First-principles data

| Formula | Symmetry | Case | Functional | Remark | Result |
|---|---|---|---|---|---|
| amorphous Al76Si24 oxynitride with 37% N | - | - | r2SCAN+rVV10 | a learned potential made the glass | harmonic phonon specific heat at 500 K 0.998 kJ/(kg K); harmonic phonon specific heat at 600 K 1.06 kJ/(kg K) |
| ThSn2 | Cmcm, no. 63 | - | r2SCAN+rVV10 | - | bulk elastic modulus 79 GPa |
| La2MoO5 | I4/m | - | r2SCAN+U shifted to the HSE06 gap | - | ordinary refractive index at 589 nm 2.38; index of refraction along c at a wavelength of 589 nm 3.15 |
| Ca2PdAlO6 | P2_1/c, no. 14 | - | r²SCAN | - | elastic constant C44 108 GPa; elastic constant C55 91.6 GPa; elastic constant C66 73.3 GPa; elastic constant C15 -4.5 GPa; elastic constant C25 -6.4 GPa; elastic constant C35 9.9 GPa |
| CsRb2PaO4 | C2/m, no. 12 | - | r²SCAN | - | m* of holes at 3° from the c-axis 1.8 mₑ; hole mass along the b-axis 6.7 mₑ; effective hole mass along a direction tilted 3° from the normal to the b–c plane 40 mₑ |
| Sr4GeSe5 | I4 | - | PBEsol | - | C13 13.22 GPa; C33 99.35 GPa; C44 17.02 GPa; Poisson's ratio from the Hill-averaged bulk and shear moduli 0.250; longitudinal sound speed in the polycrystalline material 4.087 km/s; transverse sound velocity vt of the polycrystalline aggregate 2.360 km/s |
| Cs2KTlF4 | Cm, no. 8 | - | HSE06+BSE | - | ground-state direct-exciton binding energy 1.434 eV; spectral position of the lowest-energy bright exciton 4.198 eV; refractive index at λ = 589 nm from the Bethe–Salpeter equation 1.777 |
| NiRhAs6 | C2/m | - | r²SCAN | - | Bader volume averaged over Ni sites 12.1 Å^3; Bader volume averaged over Rh sites 17.1 Å^3; Bader volume averaged over As sites 19.9 Å^3 |
| BaSrPtGa | R3m, no. 160 | - | r2SCAN+rVV10 | - | absorption cross section per unit volume of a small sphere in water from 400 to 700 nm 41 μm²/μm³; absorption cross section per unit volume of a small sphere in water from 700 to 1350 nm 9.3 μm²/μm³ |
| ScCoRu2C | P4/mmm, no. 123 | - | r²SCAN | - | ⟨ε2^inter⟩ (800–2500 nm) 25 |
| MgAs2 | - | (001)-oriented film, approximately 8 Å thick | HSE06 | - | calculated lowest direct bandgap 1.738 eV |
| Rb3Pm2DyTe6 | C2/m | - | r2SCAN+rVV10 | - | volume per atom 37.8 Å^3/atom |